First-principles data

monoclinic ZrBaI6 in #12
functional: r2SCAN+rVV10
V_zz at the Ba nucleus: -6.48 ×10²¹ V/m²
(V_xx − V_yy)/V_zz at the Ba site: 0.10
magnitude of e²qQ/h at the Ba site: 37.0 MHz
Ba NQR frequency ν_NQR (highest line): 18.5 MHz
V_zz at the Zr nucleus: -0.84 ×10²¹ V/m²
(V_xx − V_yy)/V_zz at the Zr site: 0.59

monoclinic Na2FeCO7P in #11
functional: r2SCAN+U
V_zz at the Na nucleus: 0.98 ×10²¹ V/m²
(V_xx − V_yy)/V_zz at the Na site: 0.99
magnitude of e²qQ/h at the Na site: 2.46 MHz
Na NQR frequency ν_NQR (highest line): 1.42 MHz
V_zz at the Fe nucleus: -0.95 ×10²¹ V/m²
(V_xx − V_yy)/V_zz at the Fe site: 0.68

hexagonal close-packed Kr
functional: r2SCAN+rVV10
V_zz at the Kr nucleus: 0.00 ×10²¹ V/m²

monoclinic Au5GeBi2 in #8
functional: r2SCAN meta-GGA
V_zz at the Ge nucleus: 4.78 ×10²¹ V/m²
(V_xx − V_yy)/V_zz at the Ge site: 0.32
magnitude of e²qQ/h at the Ge site: 22.6 MHz
Ge NQR frequency ν_NQR (highest line): 3.74 MHz
V_zz at the Bi nucleus: 18.2 ×10²¹ V/m²
(V_xx − V_yy)/V_zz at the Bi site: 0.53

monoclinic (H3O)Cr(H5O2)F5·2H2O in #7
functional: r2SCAN+U+rVV10
V_zz at the Cr nucleus: 2.68 ×10²¹ V/m²
(V_xx − V_yy)/V_zz at the Cr site: 0.16
magnitude of e²qQ/h at the Cr site: 9.73 MHz
Cr NQR frequency ν_NQR (highest line): 4.89 MHz

tetragonal MnTiY2Si2 in #115
functional: r2SCAN meta-GGA
V_zz at the Mn nucleus: 2.18 ×10²¹ V/m²
(V_xx − V_yy)/V_zz at the Mn site: 0.00
magnitude of e²qQ/h at the Mn site: 17.4 MHz
Mn NQR frequency ν_NQR (highest line): 5.21 MHz
V_zz at the Si nucleus: -1.68 ×10²¹ V/m²
(V_xx − V_yy)/V_zz at the Si site: 0.17

aubertite (CuAl(SO4)2Cl·14H2O)
functional: r2SCAN+U+rVV10
V_zz at the Cu nucleus: -21.5 ×10²¹ V/m²
(V_xx − V_yy)/V_zz at the Cu site: 0.03
magnitude of e²qQ/h at the Cu site: 115 MHz
Cu NQR frequency ν_NQR (highest line): 57.3 MHz
V_zz at the Al nucleus: -0.45 ×10²¹ V/m²
(V_xx − V_yy)/V_zz at the Al site: 0.64

orthorhombic Bi2SrSe4 in #63
functional: r2SCAN+rVV10
V_zz at the Sr nucleus: 5.20 ×10²¹ V/m²
(V_xx − V_yy)/V_zz at the Sr site: 0.36
magnitude of e²qQ/h at the Sr site: 38.4 MHz
Sr NQR frequency ν_NQR (highest line): 6.33 MHz
V_zz at the Bi nucleus: -12.7 ×10²¹ V/m²
(V_xx − V_yy)/V_zz at the Bi site: 0.03

hexagonal Al3AgSc3Si2 in #189
functional: r2SCAN meta-GGA
V_zz at the Sc nucleus: 0.95 ×10²¹ V/m²
(V_xx − V_yy)/V_zz at the Sc site: 0.23
magnitude of e²qQ/h at the Sc site: 5.07 MHz
Sc NQR frequency ν_NQR (highest line): 1.08 MHz
V_zz at the Ag nucleus: -3.14 ×10²¹ V/m²
(V_xx − V_yy)/V_zz at the Ag site: 0.00

Ca6Pt5Ag in Cmmm
functional: r2SCAN meta-GGA
V_zz at the Ag nucleus: 1.02 ×10²¹ V/m²

MnCo4 in I4/m
functional: r2SCAN meta-GGA
V_zz at the Mn nucleus: -0.05 ×10²¹ V/m²
(V_xx − V_yy)/V_zz at the Mn site: 0.00
magnitude of e²qQ/h at the Mn site: 0.429 MHz
Mn NQR frequency ν_NQR (highest line): 0.129 MHz
V_zz at the Co nucleus: 2.44 ×10²¹ V/m²
(V_xx − V_yy)/V_zz at the Co site: 0.69

trigonal ScCdAgBr6 in #163
functional: r2SCAN+rVV10
V_zz at the Ag nucleus: -0.69 ×10²¹ V/m²
(V_xx − V_yy)/V_zz at the Ag site: 0.00
V_zz at the Cd nucleus: 0.62 ×10²¹ V/m²
(V_xx − V_yy)/V_zz at the Cd site: 0.00
V_zz at the Sc nucleus: -0.103 ×10²¹ V/m²
(V_xx − V_yy)/V_zz at the Sc site: 0.00

rhombohedral EuHfB2O6 in #148
functional: r2SCAN meta-GGA
V_zz at the Eu nucleus: -4.11 ×10²¹ V/m²
(V_xx − V_yy)/V_zz at the Eu site: 0.00
magnitude of e²qQ/h at the Eu site: 89.7 MHz
Eu NQR frequency ν_NQR (highest line): 26.9 MHz
V_zz at the Hf nucleus: -4.03 ×10²¹ V/m²
(V_xx − V_yy)/V_zz at the Hf site: 0.00

monoclinic ZnNi3 in #12
functional: r2SCAN meta-GGA
V_zz at the Zn nucleus: 2.50 ×10²¹ V/m²
(V_xx − V_yy)/V_zz at the Zn site: 0.27
magnitude of e²qQ/h at the Zn site: 7.37 MHz
Zn NQR frequency ν_NQR (highest line): 2.18 MHz

trigonal Am2O2Se in #164
functional: r2SCAN meta-GGA
V_zz at the O nucleus: -0.69 ×10²¹ V/m²
(V_xx − V_yy)/V_zz at the O site: 0.00
magnitude of e²qQ/h at the O site: 0.428 MHz
O NQR frequency ν_NQR (highest line): 0.128 MHz
V_zz at the Se nucleus: 8.59 ×10²¹ V/m²
(V_xx − V_yy)/V_zz at the Se site: 0.00

rhombohedral ThY3Li4S8 in #166
functional: r2SCAN meta-GGA
V_zz at the Y nucleus: -0.97 ×10²¹ V/m²
(V_xx − V_yy)/V_zz at the Y site: 0.73
V_zz at the Th nucleus: 5.34 ×10²¹ V/m²
(V_xx − V_yy)/V_zz at the Th site: 0.00
magnitude of e²qQ/h at the Th site: 402 MHz
Th NQR frequency ν_NQR (highest line): 121 MHz

tetragonal FeBa2TeO6 in #139
functional: r2SCAN+U
V_zz at the Te nucleus: 6.11 ×10²¹ V/m²
(V_xx − V_yy)/V_zz at the Te site: 0.00

tetragonal ZnY2BaS5 in #140
functional: r2SCAN meta-GGA
V_zz at the Ba nucleus: -5.03 ×10²¹ V/m²
(V_xx − V_yy)/V_zz at the Ba site: 0.00
magnitude of e²qQ/h at the Ba site: 28.7 MHz
Ba NQR frequency ν_NQR (highest line): 14.3 MHz
V_zz at the Y nucleus: 1.48 ×10²¹ V/m²
(V_xx − V_yy)/V_zz at the Y site: 0.89

orthorhombic CuRhLa2 in #38
functional: r2SCAN meta-GGA
V_zz at the Rh nucleus: -7.75 ×10²¹ V/m²
(V_xx − V_yy)/V_zz at the Rh site: 0.17
V_zz at the Cu nucleus: -3.89 ×10²¹ V/m²
(V_xx − V_yy)/V_zz at the Cu site: 0.51
magnitude of e²qQ/h at the Cu site: 20.7 MHz
Cu NQR frequency ν_NQR (highest line): 10.8 MHz

C14H8N2O8 in Aea2
functional: r2SCAN+rVV10
V_zz at the N nucleus: -9.92 ×10²¹ V/m²
(V_xx − V_yy)/V_zz at the N site: 0.28
magnitude of e²qQ/h at the N site: 4.90 MHz
N NQR frequency ν_NQR (highest line): 4.02 MHz

tetragonal Ti2Y2O5S2 in #139
functional: r2SCAN meta-GGA
V_zz at the Y nucleus: 2.75 ×10²¹ V/m²
(V_xx − V_yy)/V_zz at the Y site: 0.00
V_zz at the Ti nucleus: 2.88 ×10²¹ V/m²
(V_xx − V_yy)/V_zz at the Ti site: 0.00
magnitude of e²qQ/h at the Ti site: 17.2 MHz
Ti NQR frequency ν_NQR (highest line): 3.69 MHz

orthorhombic ordered La2Ge0.5Si0.5 in #59
functional: r2SCAN meta-GGA
V_zz at the Ge nucleus: 3.06 ×10²¹ V/m²
(V_xx − V_yy)/V_zz at the Ge site: 0.26
magnitude of e²qQ/h at the Ge site: 14.5 MHz
Ge NQR frequency ν_NQR (highest line): 2.41 MHz
V_zz at the Si nucleus: 0.66 ×10²¹ V/m²
(V_xx − V_yy)/V_zz at the Si site: 0.82

monoclinic HfAc2Tl2S6 in #12
functional: r2SCAN+rVV10
V_zz at the Tl nucleus: -7.10 ×10²¹ V/m²
(V_xx − V_yy)/V_zz at the Tl site: 0.19
V_zz at the Ac nucleus: 18.3 ×10²¹ V/m²
(V_xx − V_yy)/V_zz at the Ac site: 0.35
V_zz at the Hf nucleus: 0.41 ×10²¹ V/m²
(V_xx − V_yy)/V_zz at the Hf site: 0.28

monoclinic Ti6OS2 in #12
functional: r2SCAN meta-GGA
V_zz at the O nucleus: 2.24 ×10²¹ V/m²
(V_xx − V_yy)/V_zz at the O site: 0.52
magnitude of e²qQ/h at the O site: 1.38 MHz
O NQR frequency ν_NQR (highest line): 0.396 MHz
V_zz at the S nucleus: -2.35 ×10²¹ V/m²
(V_xx − V_yy)/V_zz at the S site: 0.22

La2MgSnO6 in R-3
functional: r2SCAN meta-GGA
V_zz at the La nucleus: 14.8 ×10²¹ V/m²
(V_xx − V_yy)/V_zz at the La site: 0.00
magnitude of e²qQ/h at the La site: 73.9 MHz
La NQR frequency ν_NQR (highest line): 15.8 MHz
V_zz at the Mg nucleus: 0.43 ×10²¹ V/m²
(V_xx − V_yy)/V_zz at the Mg site: 0.00

orthorhombic AuY2As in #63
functional: r2SCAN meta-GGA
V_zz at the As nucleus: 0.85 ×10²¹ V/m²
(V_xx − V_yy)/V_zz at the As site: 0.68
magnitude of e²qQ/h at the As site: 6.39 MHz
As NQR frequency ν_NQR (highest line): 3.44 MHz

tetragonal ZnPdRhZr in #119
functional: r2SCAN meta-GGA
V_zz at the Pd nucleus: 3.54 ×10²¹ V/m²
(V_xx − V_yy)/V_zz at the Pd site: 0.00
magnitude of e²qQ/h at the Pd site: 56.5 MHz
Pd NQR frequency ν_NQR (highest line): 17.0 MHz
V_zz at the Zn nucleus: -1.77 ×10²¹ V/m²
(V_xx − V_yy)/V_zz at the Zn site: 0.00

Cs3CdMn2Cl9 in P-3m1
functional: r2SCAN+U+rVV10
V_zz at the Cd nucleus: -0.151 ×10²¹ V/m²
(V_xx − V_yy)/V_zz at the Cd site: 0.00
V_zz at the Mn nucleus: 0.053 ×10²¹ V/m²
(V_xx − V_yy)/V_zz at the Mn site: 0.00
magnitude of e²qQ/h at the Mn site: 0.422 MHz
Mn NQR frequency ν_NQR (highest line): 0.127 MHz

monoclinic U2PbSe5 in #14
functional: r2SCAN+rVV10
V_zz at the Pb nucleus: -18.6 ×10²¹ V/m²
(V_xx − V_yy)/V_zz at the Pb site: 0.43

monoclinic C6H8FeN10O2S2 in #15
functional: r2SCAN+rVV10
V_zz at the Fe nucleus: -8.77 ×10²¹ V/m²
(V_xx − V_yy)/V_zz at the Fe site: 0.96
V_zz at the O nucleus: -15.5 ×10²¹ V/m²
(V_xx − V_yy)/V_zz at the O site: 0.61
magnitude of e²qQ/h at the O site: 9.62 MHz
O NQR frequency ν_NQR (highest line): 2.71 MHz

tetragonal Al3HfSc12 in #123
functional: r2SCAN meta-GGA
V_zz at the Hf nucleus: -4.98 ×10²¹ V/m²
(V_xx − V_yy)/V_zz at the Hf site: 0.00
magnitude of e²qQ/h at the Hf site: 406 MHz
Hf NQR frequency ν_NQR (highest line): 86.9 MHz

orthorhombic GaSrBaSi in #38
functional: r2SCAN meta-GGA
V_zz at the Si nucleus: -1.99 ×10²¹ V/m²
(V_xx − V_yy)/V_zz at the Si site: 0.32